Simulation summary

* Ba3Gd2P4S16 (Pbcn), geometry: r2SCAN: r2SCAN0 theoretical least direct gap 4.37 eV
* Nb2NiAl3 (P63/mmc): DFT (r2SCAN) shear modulus 120 GPa, Young's modulus 292 GPa, Poisson ratio 0.21, density 6.09 g/cm³, hydrostatic bulk modulus 169 GPa, universal anisotropy index 0.02